{"formula": "Ti2AsSe2", "sg": "R-3m", "xc": "r2SCAN+rVV10", "volume of the unit cell (hexagonal axes) [Å³]": 301.4, "number of atoms in the cell": 15}
{"formula": "BaRh3PbP2", "sg": "R-3m", "xc": "DFT (r2SCAN)", "volume of the conventional unit cell (hexagonal axes, Z = 3) [Å³]": 476.9}
{"formula": "SrAl₆Si₄", "sg": "R3̄c, #167", "xc": "DFT (r2SCAN)", "unit cell volume (hexagonal axes, 66 atoms) [Å³]": 1212}
{"formula": "ScAl₂N₃", "sg": "Imm2, #44", "xc": "DFT (r2SCAN)", "cell volume V [Å³]": 139.9, "number of formula units Z": 2}
{"formula": "CsCl-type HfRu", "xc": "PET-OMAD-S (machine-learned potential)", "conventional cell volume (2 atoms) [Å³]": 32.97}
{"formula": "Al2AsSb", "sg": "P3m1", "xc": "DFT-PBEsol", "unit cell volume [Å³]": 104.0, "number of atoms in the cell": 4, "volume per atom [Å³]": 26.01}
{"formula": "K₂LiBi", "sg": "Cmcm, #63", "xc": "DFT-PBEsol", "unit-cell volume [Å³]": 582.0, "number of formula units Z": 4}
{"formula": "Ti₂MoNi", "sg": "Cmmm, #65", "xc": "SG4", "volume of the conventional unit cell (8 atoms) [Å³]": 114.4}
{"formula": "CrPt", "sg": "P4/mmm, #123", "xc": "MACE-MPA-0 (machine-learned potential)", "unit cell volume [Å³]": 28.72, "number of atoms in the cell": 2}
{"formula": "Ti₆BSi₂", "sg": "P6̄2m, #189", "xc": "DFT (r2SCAN)", "conventional cell volume (9 atoms) [Å³]": 131.2, "volume per atom [Å³]": 14.58}
{"formula": "In₂O (indium(I) oxide)", "sg": "Pn3̄m, #224", "xc": "PET-MAD-S 1.6 (machine-learned potential)", "unit cell volume [Å³]": 123.9, "number of formula units Z": 2, "volume per atom [Å³]": 20.65}
{"formula": "RbCeCuCl6", "sg": "P-1", "xc": "r2SCAN+rVV10", "unit cell volume (Z = 2) [Å³]": 556.6, "volume per atom [Å³]": 30.92}